compound  space group  system  functional  theoretical band gap [eV]
Mo2S3Te  C2/m  -  HLE17  0.8
(100) Cs2RbMnO4 surface  Imm2  slab thickness = 12.5 Å  HISS  3.8
Hf4Zr2CN5  C2/m  -  hybrid DFT (HSE06)  0.0
NaYO2  I41/amd  -  vdW-DF3-opt1  4.4